Computed values

With r²SCAN, we obtain for electron self-trapping in tetragonal ordered CuIn0.5Al0.5Se2 (#121) (remark: no self-trapped carrier was found) a stabilisation energy of the self-trapped state of 0.00 eV.
With r²SCAN+rVV10, we obtain for a small hole polaron in orthorhombic ordered Cd0.25Zn0.75Se (#38) (remark: no self-trapped carrier was found) a stabilisation energy of the self-trapped state of 0.00 eV.